potassium diuranate [P2_1/c, #14], mobile electrons; HSE06+SOC; max. power factor/τ (T = 300 K) 8.3 ×10¹⁰ W/(m K² s); max. power factor/τ (T = 600 K) 19 ×10¹⁰ W/(m K² s); max. power factor/τ (T = 900 K) 24 ×10¹⁰ W/(m K² s)